Calculated properties

When Ti2Rh2In (space group P4/mbm) is calculated with r2SCAN, the incompressibility is 165 GPa.

When Mg4Zn3Ga4 (space group P2/m) is calculated with r2SCAN, the incompressibility is 57 GPa.

We ran r2SCAN on Co8Ga (space group I4/mmm) and found that its stiffness coefficient c11 is 358 GPa, its stiffness coefficient c12 is 74.9 GPa, its stiffness coefficient c13 is 164 GPa, its stiffness coefficient c33 is 257 GPa, its stiffness coefficient c44 is 143 GPa and its stiffness coefficient c66 is 42.2 GPa.

When Na2Mg2FeH8 (space group Pbam) is calculated with r2SCAN, the √⟨u_a²⟩ of Na at 298 K is 0.120 Å, the rms displacement of Na along the b axis at 298 K is 0.118 Å, the √⟨u_c²⟩ of Na at 298 K is 0.154 Å, the √⟨u_a²⟩ of Mg at 298 K is 0.106 Å, the rms displacement of Mg along the b axis at 298 K is 0.088 Å and the √⟨u_c²⟩ of Mg at 298 K is 0.089 Å.

We ran r2SCAN on Y4Ta2Ge3C3 (space group C2/c) and found that its Vzz at the Ta nucleus is 12.9 ×10²¹ V/m², its (Vxx − Vyy)/Vzz at the Ta site is 0.21, its magnitude of the Ta quadrupole coupling constant is 991 MHz and its highest Ta NQR frequency is 211 MHz.

We ran r2SCAN+rVV10 on the (041) surface of As2TeS2 (space group Cm) and found that its surface energy σ is 0.31 J/m².

We ran HSE06 on the O 1s core level of tetragonal strontium molybdate and found that its core-electron binding energy (CEBE) measured from the VB top is 526.53 eV.

We ran r2SCAN on double perovskite lanthanum magnesium titanate (temperature: 600 K) and found that its phonon frequency below which 50% of the heat is carried is 56 1/cm and its phonon frequency below which 90% of the heat is carried is 307 1/cm.